We ran SevenNet-0 (machine-learned potential) on Al at the Ni position in TaNi4Cu (F-43m, #216) (substitution level 1/16) and found that its energy of substitution is -1.08 eV.
When Zn at the In position (site 1 of 3) in In6GaSb7 (C2/m, #12) (substitution level 1/18) is calculated with r2SCAN meta-GGA, the energy of substitution is 0.49 eV.